* SnTi3C2 MAX phase in P63/mmc, no. 194: r²SCAN atomic volume 13.3 Å³ per atom
* SrNiPdSn in P-6m2: BEEF-vdW D(E) averaged from about 0.2 eV below to about 0.2 eV above E_F 0.602 states/eV per atom
* ZnO in F-43m, S on O's site, in the growth that favours it most: r2SCAN with HSE06 band edges (remark: further charges may be stable) defect formation energy E^f for a mid-gap Fermi level 1.05 eV
* BeAg2I3Br in Cm: r²SCAN frequency of the lowest Γ-point optical mode (negative values denote imaginary frequencies) 24.81 cm^-1, average ε_∞ 3.981, direction-averaged n(0) 1.995
* ZnFe2Cr in Cmm2, no. 35: r²SCAN formation energy 0.16 eV/atom
* CrMnSbF6 in C2/c, no. 15: r2SCAN+U atomic volume 16.3 Å³ per atom
* rock-salt SnTe: vdW-DF3-opt2 K_0 44 GPa [measured: bulk modulus 43.3 GPa (cubic, single crystal, 250 K, from single-crystal elastic constants)]
* RbMgBi in P4/nmm, -0.75% biaxial strain in the (110) plane: HSE06 calculated E_gap 0.91 eV
* amorphous Hf91Ta9 oxide: r2SCAN+rVV10 (remark: a learned potential made the glass) dens. 9.337 g/cm3, Young's modulus 148.745 GPa, ⟨CN_cation⟩ 6.456, mean bond distance 2.098 angstrom, energy of formation ΔE_f -3.659 eV/atom
* C20H14N2O in P-1: r2SCAN+rVV10 NN C–H separation 1.08 angstrom, NN C–O separation 1.23 angstrom, nearest-neighbour spacing d(N–N) 1.34 angstrom, NN C–N separation 1.35 angstrom, nearest-neighbour spacing d(C–C) 1.37 angstrom
* LaRhB2O6 in R-3, no. 148: r²SCAN Δa/a_0 in percent at a ΔV/V_0 of 1% 0.18, percentage lattice strain Δc/c at 1% volume dilatation 0.63
* Au3F8 in P21/c, no. 14, T = 300 K: r2SCAN+rVV10 lattice thermal conductivity 1.5 W m⁻¹ K⁻¹, lattice thermal conductivity without isotope scattering 1.5 W m⁻¹ K⁻¹, lattice thermal conductivity at a crystallite size of 100 nm 1.3 W m⁻¹ K⁻¹, lattice thermal diffusivity α_L 0.61 mm²/s, isochoric heat capacity Cv 2.50 MJ/(m³ K), heat-capacity-weighted anharmonic linewidth-to-frequency ratio in percent 3.4
* Ni2SrP4 in Fddd, no. 70: r²SCAN thermal pressure coefficient along the a axis at 300 K 3.5 MPa/K, temperature derivative of thermal pressure in the b direction at 300 K 3.9 MPa/K, thermal pressure coefficient along the c axis at 300 K 2.9 MPa/K
* P-4m2 InGaP2(001) [zincblende (100)] on Pa-3 SrN2O6(100): r2SCAN+rVV10 with HSE06 band edges valence band discontinuity ΔE_v (positive if higher in InGaP2) 4.58 eV, conduction band discontinuity ΔE_c (positive if higher in InGaP2) 0.58 eV
* CdMg5O6 in C2/m, no. 12, Li-on-Cd substitution, growth conditions most conducive to defect formation: r2SCAN with HSE06 band edges (remark: further charges may be stable) energy of formation for net charge -1 with the electron chemical potential at the VBM 1.31 eV
* Sr4Ni in Cmce: r2SCAN+rVV10 intensity reflection coefficient at 450 nm 62 %, intensity reflection coefficient at 550 nm 62 %, intensity reflection coefficient at 633 nm 64 %, intensity reflection coefficient at 650 nm 64 %
* Sn3Tl5Br12 in P-62m, no. 189: r2SCAN+rVV10 DOS at E_F with SOC 0.39 per eV per atom
* NbPt6Ni2, (100) film, about 11 Å thick (on the ordered crystal's own axes): HSE06 WF 5.13 eV
* Nb2TiC3 in P-3m1, no. 164: r2SCAN, with independent particles thin-film extinction coefficient (k) at λ = 365 nm 2.54, thin-film refractive index (n) at λ = 365 nm 3.86
* SnTa in P213, no. 198: r²SCAN reflectance trough wavelength 410 nm, R_min at the reflectivity dip 40 %
* CsNdP4O12 in P21: r²SCAN (remark: signs depend on the cell's orientation) linear EO (Pockels) coefficient r43 -1.33 pm/V, linear EO (Pockels) coefficient r32 -0.71 pm/V, linear EO (Pockels) coefficient r22 0.36 pm/V, linear EO (Pockels) coefficient r12 0.19 pm/V, linear EO (Pockels) coefficient r63 -0.16 pm/V, linear EO (Pockels) coefficient r41 -0.16 pm/V
* SnPd2Mg2 in Immm, no. 71: r²SCAN 4d-projected electron count per Pd site in the occupied bands 9.5, occupied Pd 4d band centre relative to E_F -3.39 eV, 5s-projected electron count per Sn site in the occupied bands 1.6, occupied Sn 5s band centre relative to E_F -7.81 eV, 5p-projected electron count per Sn site in the occupied bands 3.4, occupied Sn 5p band centre relative to E_F -3.38 eV
* AuZr(0 0 1) surface in P4/nmm, no. 129, t_film = 12.6 Å: HSE06 D(E) averaged from about 0.2 eV below to about 0.2 eV above E_F 0.501 states/eV per atom
* HgCdBeTe3 in Cm, no. 8: PBEsol frequency of the lowest Γ-point optical mode (negative values denote imaginary frequencies) 29.42 cm^-1
* Pb2S3 in R-3m, no. 166: rVV10 frequency of the lowest Γ-point optical mode (negative values denote imaginary frequencies) 37.55 cm^-1
* Th3CrN6 in Cmc21, no. 36: r²SCAN hole effective mass along [001] 0.81 m0, effective mass of holes in the b direction 4.0 m0, m*_h,a 9.2 m0
* TaZr5Si4 in P4/m, no. 83: r²SCAN volume-normalised absorption cross-section of a small spherical particle in water over 400–700 nm 14 μm²/μm³, volume-normalised absorption cross-section of a small spherical particle in water over 700–1350 nm 5.5 μm²/μm³
* SnNpF6 in Fm-3m, no. 225: r2SCAN+U calculated E_g^dir 2.85 eV, calculated E_g (with SOC) 2.65 eV
* Pt2RhMn in Cmmm, no. 65: r²SCAN EFG tensor eigenvalue V_zz for Mn 2.94 ×10²¹ V/m², EFG asymmetry parameter η at the Mn site 0.25, Mn quadrupolar coupling constant C_Q (absolute value) 23.5 MHz, highest NQR transition frequency for Mn 6.96 MHz, EFG tensor eigenvalue V_zz for Rh 2.49 ×10²¹ V/m²
* Al4NiRh2Ru in P4mm, no. 99: LDA D(E) averaged from about 0.2 eV below to about 0.2 eV above E_F 0.275 states/eV per atom
* Ga2ZnGeN4 in I-42m, no. 121: r²SCAN NN Ge–N separation 1.86 angstrom, NN Ga–N separation 1.95 angstrom, NN Zn–N separation 2.03 angstrom
* Cu3SiO5 in Pmn21, no. 31: r²SCAN crystallographic density D_x 5.13 g/cm3, formation energy ΔE_cp relative to the most competing phases 168 meV/atom, E_coh 4.75 eV/atom